DFT results

r2SCAN+rVV10 predicts that orthorhombic CuSbSe (Pnma) has a conventional cell volume (12 atoms) of 292.7 Å³.